Calculations on LuSnGe in Cmcm with r²SCAN yield a magnetic moment of 0.00 Bohr magnetons per atom.

Calculations on SrCaSn in F-43m with r²SCAN yield a magnetic moment of 0.00 Bohr magnetons per atom.

Calculations on monoclinic TlGa2ClF6 in Pc, #7 with r²SCAN yield a magnetic moment of 0.00 Bohr magnetons per atom.

Calculations on tetragonal BaGeF4 in P4/nmm, #129 with r²SCAN yield a magnetic moment of 0.00 Bohr magnetons per atom.

Calculations on the (110) surface plane of CsCl-type CoFe (11.9 Å thin film) with r²SCAN yield a magnetic moment of 2.34 Bohr magnetons per atom.

With r2SCAN+rVV10, we obtain for tetragonal TlBiTi2O6 in P4/mmm, #123 a magnetic moment of 0.00 Bohr magnetons per atom.

With r2SCAN+rVV10, we obtain for InI in Fm-3m a magnetic moment of 0.00 Bohr magnetons per atom.

With r²SCAN, we obtain for calcite-type barium carbonate a magnetic moment of 0.00 Bohr magnetons per atom.

Calculations on hexagonal LuPdAs in P-62m, #189 with r²SCAN yield a magnetic moment of 0.00 Bohr magnetons per atom.

With HSE06, we obtain for CsBrF4 in I4/mcm a magnetic moment of 0.00 Bohr magnetons per atom.

With PBE, we obtain for stannite-type copper cadmium tin selenide a magnetic moment of 0.00 Bohr magnetons per atom.

With r2SCAN+U, we obtain for orthorhombic LiFeAsO4 (lithium iron arsenate) in Imma, #74 a magnetic moment of 0.00 Bohr magnetons per atom.

Calculations on a (001) slab of CoRu (around 12 angstroms thick, outermost ruthenium swapped out for manganese) with optB88-vdW yield a magnetic moment of 0.73 Bohr magnetons per atom.

With r2SCAN+rVV10, we obtain for orthorhombic MoBr2Cl in Cmc21, #36 a magnetic moment of 0.00 Bohr magnetons per atom.

With HSE06, we obtain for orthorhombic PdSnF8 in Imm2, #44 a magnetic moment of 0.00 Bohr magnetons per atom.

Calculations on cubic YPd3S4 in Pm-3n, #223 with r²SCAN yield a magnetic moment of 0.00 Bohr magnetons per atom.

With r²SCAN, we obtain for orthorhombic LiIn(CN2)2 in Pbcn, #60 a magnetic moment of 0.00 Bohr magnetons per atom.

With r²SCAN, we obtain for orthorhombic Na2NiSe2 in Cmc21, #36 a magnetic moment of 0.00 Bohr magnetons per atom.

With PBE, we obtain for tetragonal ReGa2Ge in P42nm, #102 a magnetic moment of 0.00 Bohr magnetons per atom.

Calculations on tetragonal CrF2 (chromium(II) fluoride) in I4/mmm, #139 with r²SCAN yield a magnetic moment of 0.44 Bohr magnetons per atom.

Calculations on LiBiSiO5 in Cc with r²SCAN yield a magnetic moment of 0.00 Bohr magnetons per atom.

With r2SCAN+U, we obtain for tetragonal ZnMnO2 in I-42d, #122 a magnetic moment of 0.00 Bohr magnetons per atom.

With PBE, we obtain for TlAg6Se3 in P63/m a magnetic moment of 0.00 Bohr magnetons per atom.

With r²SCAN, we obtain for rhombohedral LuHfW3Re in R3m, #160 a magnetic moment of 0.00 Bohr magnetons per atom.

With r2SCAN+rVV10, we obtain for tetragonal CsHgCl3 in I4/mcm, #140 a magnetic moment of 0.00 Bohr magnetons per atom.

Calculations on tetragonal Tl2BeTe2 in P-4m2, #115 with r2SCAN+rVV10 yield a magnetic moment of 0.00 Bohr magnetons per atom.

With r²SCAN, we obtain for cubic MnCu4In in F-43m, #216 a magnetic moment of 0.70 Bohr magnetons per atom.

With r²SCAN, we obtain for tetragonal MgIn2Se4 (magnesium indium selenide) in P-42m, #111 a magnetic moment of 0.00 Bohr magnetons per atom.

Calculations on orthorhombic MgGa2As3H3Se in Cmc21, #36 with r²SCAN yield a magnetic moment of 0.00 Bohr magnetons per atom.

With r2SCAN+rVV10, we obtain for rhombohedral Ag3TeBr in R3, #146 a magnetic moment of 0.00 Bohr magnetons per atom.

Calculations on Rb2CuCl4 in Cmce with PBE yield a magnetic moment of 0.00 Bohr magnetons per atom.

With PBE, we obtain for orthorhombic RbAgThTe3 in Cmcm, #63 a magnetic moment of 0.00 Bohr magnetons per atom.